Simulation summary

At the r2SCAN+SOC level, tetragonal Ga3Ir4NiLa2 (P-4m2) shows a spin magnetisation of 0.06 T.

At the r2SCAN+SOC level, cubic Cr4InCoSe8 (F-43m) shows a spin magnetisation of 0.38 T.